Calculations on Cs2PrTe2I (P-3m1) with r2SCAN+rVV10 yield a conventional cell volume (Z = 1) of 271.6 Å³.